DFT results

Calculations on Tl2Cd2Te3 (#12) with r2SCAN yield an E_f of -0.46 eV/atom.

Calculations on BaCe2CoS5 (I4/mcm) with r2SCAN yield an E_f of -2.03 eV/atom.

With HSE06+D3, we obtain for BeGeF4 (#20) an E_f of -2.68 eV/atom.

Calculations on Rh2VGe (#225) with r2SCAN yield an E_f of -0.44 eV/atom.

With SevenNet-l3i5 (machine-learned potential), we obtain for KO3Br (#160) an E_f of -0.67 eV/atom. When KO3Br (R3m) is measured, the formation enthalpy is -86.1 kcal/mol (298 K).

Calculations on Sr6Au2N3Cl (#164) with r2SCAN yield an E_f of -1.05 eV/atom.

Calculations on Cs3GeTe3 (#12) with PBE yield an E_f of -0.84 eV/atom.

Calculations on GaAlNP (#25) with PET-MAD-S 1.6 (machine-learned potential) yield an E_f of -0.62 eV/atom.

With HSE06+D3, we obtain for CsSb4O6I (#191) an E_f of -1.34 eV/atom.

With r2SCAN, we obtain for Ca6CuGe (#26) an E_f of -0.24 eV/atom.

With r2SCAN, we obtain for BiThTe (#129) an E_f of -1.07 eV/atom.

With PBEsol, we obtain for HoPd2Ge2 (#129) an E_f of -0.81 eV/atom.

Calculations on BaCu2O4 (#88) with r2SCAN yield an E_f of -1.40 eV/atom.

With r2SCAN, we obtain for ScZrB2C (#160) an E_f of -0.85 eV/atom.

With r2SCAN, we obtain for MgGaO(BO3) (#62) an E_f of -2.58 eV/atom.

Calculations on HfZrNb2N4 (#187) with r2SCAN yield an E_f of -1.56 eV/atom.

Calculations on Bi2IBr (C2/m) with r2SCAN+D4 yield an E_f of -0.44 eV/atom.

With r2SCAN, we obtain for TiPdAu2 (#59) an E_f of -0.48 eV/atom.

With MACE-MPA-0 (machine-learned potential), we obtain for Co3Au3Al2 (#69) an E_f of -0.09 eV/atom.

With r2SCAN+rVV10, we obtain for LiSrN (P42/mmc) an E_f of -0.64 eV/atom.

With r2SCAN+rVV10, we obtain for LiAu2I3 (#12) an E_f of -0.44 eV/atom.

With r2SCAN, we obtain for SrCdOsO5 (#15) an E_f of -1.67 eV/atom.

With LDA, we obtain for NbIr3 (Pm-3m) an E_f of -0.62 eV/atom.

With r2SCAN, we obtain for Ca2MnZnSb2F2 (#160) an E_f of -1.86 eV/atom.